First-principles data

ZnPt6La2P in Pmmn
functional: r2SCAN meta-GGA
formation energy: -1.01 eV per atom

Ta16Li15O48 in R3
functional: r2SCAN meta-GGA
formation energy: -2.91 eV per atom

Ca2La2O5 in C2/m
functional: r2SCAN meta-GGA
formation energy: -3.42 eV per atom

Ni8Fe4Th in I4/mmm
functional: r2SCAN meta-GGA
formation energy: -0.18 eV per atom